| compound | space group | functional | remark | result |
|---|---|---|---|---|
| ThTe2 | Pnma | DFT-PBEsol | - | unit cell volume 364.0 Å³; number of atoms in the cell 12; volume per atom 30.33 Å³ |
| LuIr3Be2 | P6/mmm | DFT (r2SCAN) | - | unit cell volume 84.54 Å³; number of atoms in the cell 6; volume per atom 14.09 Å³ |
| CaZnO2 | P-4m2 | rigid-ion Morse (force field) | doubtful: it relaxed to a cell whose proportions differ from the given one's by over 8% | cell volume 58.65 Å³; number of atoms in the cell 4; volume per atom 14.66 Å³ |
| Fe7Ni | Pmmm | EAM (force field) | - | unit cell volume 91.63 Å³; number of formula units Z 1 |
| NaBO2 | I-42d | DFT (r2SCAN) | - | cell volume 135.0 Å³; number of atoms in the cell 16; volume per atom 8.440 Å³ |
| LaNi2Al3 | P6/mmm | MACE-MPA-0 (machine-learned potential) | - | unit-cell volume 102.3 Å³; number of atoms in the cell 6; volume per atom 17.05 Å³ |
| NbMnFeSn | F-43m | HISS | - | volume of the unit cell 222.1 Å³; number of atoms in the cell 16 |
| Zr2PtCuAl4 | Amm2 | DFT-PBEsol | - | unit cell volume 263.0 Å³; number of formula units Z 2 |
| HfSiO4 | F-43m | hybrid DFT (HSE06) | doubtful | unit cell volume (24 atoms) 550.6 Å³; volume per atom 22.94 Å³ |
| ilmenite-type ZnTiO3 | R-3 | DFT-PBEsol | - | volume of the unit cell (hexagonal axes, 30 atoms) 307.9 Å³ |
| RbMnHfF7 | Cmcm | r2SCAN+U | - | unit-cell volume 602.8 Å³; number of atoms in the cell 40 |
| AgRu2 | I4/mcm | DFT (LDA) | - | volume of the unit cell 181.8 Å³; number of atoms in the cell 12 |